DFT results

According to DFT-r2SCAN, half-Heusler LiInSn has an elastic constant (C11) of 60.9 GPa, an elastic constant (C12) of 29.8 GPa and an elastic constant (C44) of 32.9 GPa.